| Compound | Symmetry | Theory | Result | experiment |
|---|---|---|---|---|
| C19H11BrN2O3 | P-1 | r2SCAN+rVV10 | density of states effective mass for electrons 6.9 m_e; effective conduction band density of states (300 K) 4.6e+20 per cm³; E_CB2 − E_CB1 0.32 eV; hole effective mass m_p* 16 m_e; hole density-of-states effective mass 9.3 m_e; effective valence band density of states (300 K) 7.2e+20 per cm³ | - |
| C25H34O3 | P1 | r2SCAN+rVV10 | density of states effective mass for electrons 13 m_e; effective conduction band density of states (300 K) 1.1e+21 per cm³; E_CB2 − E_CB1 1.28 eV; hole effective mass m_p* 5.1 m_e; hole density-of-states effective mass 5.7 m_e; effective valence band density of states (300 K) 3.4e+20 per cm³ | - |
| C14H14O2Se | P-1 | r2SCAN+rVV10 | density of states effective mass for electrons 3.4 m_e; effective conduction band density of states (300 K) 1.6e+20 per cm³; E_CB2 − E_CB1 0.11 eV; hole effective mass m_p* 24 m_e; hole density-of-states effective mass 12 m_e; effective valence band density of states (300 K) 1e+21 per cm³ | - |
| Sr3HfV2O9 | C2 | r2SCAN+U | density of states effective mass for electrons 3.0 m_e; effective conduction band density of states (300 K) 1.3e+20 per cm³; energy separation to the next conduction band of the same spin 0.52 eV; hole effective mass m_p* 3.8 m_e; hole density-of-states effective mass 4.1 m_e; effective valence band density of states (300 K) 2.1e+20 per cm³ | - |
| ErTaO4 | C2/c | r2SCAN | density of states effective mass for electrons 3.1 m_e; effective conduction band density of states (300 K) 1.4e+20 per cm³; E_CB2 − E_CB1 0.08 eV; hole effective mass m_p* 2.3 m_e; hole density-of-states effective mass 2.8 m_e; effective valence band density of states (300 K) 1.2e+20 per cm³ | - |
| mückeite (BiCuNiS3) | - | r2SCAN | density of states effective mass for electrons 1.0 m_e; effective conduction band density of states (300 K) 2.5e+19 per cm³; E_CB2 − E_CB1 0.18 eV; hole effective mass m_p* 1.4 m_e; hole density-of-states effective mass 2.8 m_e; effective valence band density of states (300 K) 1.2e+20 per cm³ | - |
| CsNaTiBr6 | P312 | r2SCAN+rVV10 | density of states effective mass for electrons 13 m_e; effective conduction band density of states (300 K) 1.2e+21 per cm³; E_CB2 − E_CB1 0.00 eV; hole effective mass m_p* 17 m_e; hole density-of-states effective mass 18 m_e; effective valence band density of states (300 K) 2e+21 per cm³ | - |
| BiZn2VO6 | P-1 | r2SCAN | density of states effective mass for electrons 7.5 m_e; effective conduction band density of states (300 K) 5.2e+20 per cm³; E_CB2 − E_CB1 0.01 eV; hole effective mass m_p* 4.3 m_e; hole density-of-states effective mass 5.7 m_e; effective valence band density of states (300 K) 3.4e+20 per cm³ | - |
| SrCa2WN4 | Pmn21 | r2SCAN | density of states effective mass for electrons 1.4 m_e; effective conduction band density of states (300 K) 4.2e+19 per cm³; E_CB2 − E_CB1 0.06 eV; hole effective mass m_p* 2.9 m_e; hole density-of-states effective mass 3.3 m_e; effective valence band density of states (300 K) 1.5e+20 per cm³ | - |
| Ac2MgN2Br2 | I4/mmm | r2SCAN+rVV10 | density of states effective mass for electrons 0.66 m_e; effective conduction band density of states (300 K) 1.3e+19 per cm³; E_CB2 − E_CB1 0.24 eV; hole effective mass m_p* 1.0 m_e; hole density-of-states effective mass 2.3 m_e; effective valence band density of states (300 K) 8.5e+19 per cm³ | - |
| PbTe | P63/mmc | r2SCAN+rVV10 | density of states effective mass for electrons 0.34 m_e; effective conduction band density of states (300 K) 5e+18 per cm³; E_CB2 − E_CB1 0.88 eV; hole effective mass m_p* 0.36 m_e; hole density-of-states effective mass 3.6 m_e; effective valence band density of states (300 K) 1.7e+20 per cm³ | PbTe (halite, Fm-3m): hole mass = 0.14 m_e (density-of-states) |
| K3TeO3F3 | R3 | r2SCAN | density of states effective mass for electrons 0.78 m_e; effective conduction band density of states (300 K) 1.7e+19 per cm³; E_CB2 − E_CB1 3.24 eV; hole effective mass m_p* 50 m_e; hole density-of-states effective mass 39 m_e; effective valence band density of states (300 K) 6.2e+21 per cm³ | - |
| CsGaSb2 | C2/c | r2SCAN+rVV10 | density of states effective mass for electrons 0.72 m_e; effective conduction band density of states (300 K) 1.5e+19 per cm³; E_CB2 − E_CB1 0.96 eV; hole effective mass m_p* 0.97 m_e; hole density-of-states effective mass 1.9 m_e; effective valence band density of states (300 K) 6.5e+19 per cm³ | - |
| ZnN6O14 | Fdd2 | r2SCAN+rVV10 | density of states effective mass for electrons 27 m_e; effective conduction band density of states (300 K) 3.5e+21 per cm³; E_CB2 − E_CB1 0.00 eV; hole density-of-states effective mass 30 m_e; effective valence band density of states (300 K) 4.1e+21 per cm³; energy separation between the two highest valence bands 0.00 eV | - |
| CaPdF6 | R-3 | r2SCAN | density of states effective mass for electrons 16 m_e; effective conduction band density of states (300 K) 1.5e+21 per cm³; E_CB2 − E_CB1 0.00 eV; hole effective mass m_p* 7.0 m_e; hole density-of-states effective mass 22 m_e; effective valence band density of states (300 K) 2.6e+21 per cm³ | - |
| Rb5PSe4Cl2 | Amm2 | r2SCAN+rVV10 | density of states effective mass for electrons 1.7 m_e; effective conduction band density of states (300 K) 5.6e+19 per cm³; E_CB2 − E_CB1 1.22 eV; hole effective mass m_p* 2.4 m_e; hole density-of-states effective mass 3.5 m_e; effective valence band density of states (300 K) 1.7e+20 per cm³ | - |
| Na2LaTmTe4 | P2/m | r2SCAN+rVV10 | density of states effective mass for electrons 0.88 m_e; effective conduction band density of states (300 K) 2.1e+19 per cm³; E_CB2 − E_CB1 0.05 eV; hole effective mass m_p* 0.74 m_e; hole density-of-states effective mass 1.1 m_e; effective valence band density of states (300 K) 2.9e+19 per cm³ | - |
| RbPu2O7 | Imma | r2SCAN | density of states effective mass for electrons 4.0 m_e; effective conduction band density of states (300 K) 2e+20 per cm³; energy separation to the next conduction band of the same spin 0.23 eV; exchange splitting between the conduction band minima of the two spin channels 0.44 eV; hole effective mass m_p* 4.0 m_e; hole density-of-states effective mass 3.3 m_e | - |
| PdSe2S4Cl2 | P-1 | r2SCAN+rVV10 | density of states effective mass for electrons 5.8 m_e; effective conduction band density of states (300 K) 3.5e+20 per cm³; E_CB2 − E_CB1 0.56 eV; hole effective mass m_p* 3.5 m_e; hole density-of-states effective mass 3.8 m_e; effective valence band density of states (300 K) 1.9e+20 per cm³ | - |
| SrLaCuGaO5 | Cc | r2SCAN | density of states effective mass for electrons 2.6 m_e; effective conduction band density of states (300 K) 1e+20 per cm³; energy separation to the next conduction band of the same spin 2.96 eV; hole effective mass m_p* 0.65 m_e; hole density-of-states effective mass 1.8 m_e; effective valence band density of states (300 K) 5.9e+19 per cm³ | - |
| BaSr(CN2)I2 | Cm | r2SCAN+rVV10 | density of states effective mass for electrons 1.0 m_e; effective conduction band density of states (300 K) 2.6e+19 per cm³; E_CB2 − E_CB1 0.45 eV; hole effective mass m_p* 1.2 m_e; hole density-of-states effective mass 1.4 m_e; effective valence band density of states (300 K) 4.1e+19 per cm³ | - |
| Ca2NF | R3m | r2SCAN | density of states effective mass for electrons 0.44 m_e; effective conduction band density of states (300 K) 7.4e+18 per cm³; E_CB2 − E_CB1 2.33 eV; hole effective mass m_p* 7.3 m_e; hole density-of-states effective mass 39 m_e; effective valence band density of states (300 K) 6e+21 per cm³ | - |
| LaGa3(BO3)4 | R32 | r2SCAN | density of states effective mass for electrons 2.7 m_e; effective conduction band density of states (300 K) 1.1e+20 per cm³; E_CB2 − E_CB1 0.25 eV; hole effective mass m_p* 5.2 m_e; hole density-of-states effective mass 6.9 m_e; effective valence band density of states (300 K) 4.6e+20 per cm³ | - |
| Cs4KReO6 | C2/m | r2SCAN | density of states effective mass for electrons 1.1 m_e; effective conduction band density of states (300 K) 3e+19 per cm³; E_CB2 − E_CB1 0.33 eV; hole effective mass m_p* 6.4 m_e; hole density-of-states effective mass 7.8 m_e; effective valence band density of states (300 K) 5.4e+20 per cm³ | - |
| SrAgSBr | R-3m | r2SCAN+rVV10 | density of states effective mass for electrons 0.42 m_e; effective conduction band density of states (300 K) 6.9e+18 per cm³; E_CB2 − E_CB1 0.91 eV; hole effective mass m_p* 2.7 m_e; hole density-of-states effective mass 4.3 m_e; effective valence band density of states (300 K) 2.2e+20 per cm³ | - |
| Tl2MgCdBr6 | R-3 | r2SCAN+rVV10 | density of states effective mass for electrons 0.52 m_e; effective conduction band density of states (300 K) 9.3e+18 per cm³; E_CB2 − E_CB1 2.75 eV; hole effective mass m_p* 1.7 m_e; hole density-of-states effective mass 5.4 m_e; effective valence band density of states (300 K) 3.2e+20 per cm³ | - |
| TlUBr5 | C2/c | r2SCAN+U | density of states effective mass for electrons 18 m_e; effective conduction band density of states (300 K) 1.9e+21 per cm³; energy separation to the next conduction band of the same spin 0.22 eV; hole effective mass m_p* 15 m_e; hole density-of-states effective mass 13 m_e; effective valence band density of states (300 K) 1.1e+21 per cm³ | - |